Simulation summary

r2SCAN with independent particles and HSE06's gap, at long wavelengths predicts that KAlTe2 in I4/mcm (gap: HSE06, wavelength: 589, thickness: 500) has a zero-frequency IPA refractive index n(0) of 2.33 and a static birefringence Δn (IPA) of 0.193.